DFT results

Q: What does SevenNet-l3i5 (machine-learned potential) give for monoclinic BiSbTe3 (Cc)?
A: The cell volume (Z = 4) is 711.9 Å³ and the volume per atom is 35.60 Å³.

Task: estimate the PBEsol result for orthorhombic HfAgInSn (Pmmm).
Answer: cell volume (Z = 1) 80.78 Å³ and volume per atom 20.20 Å³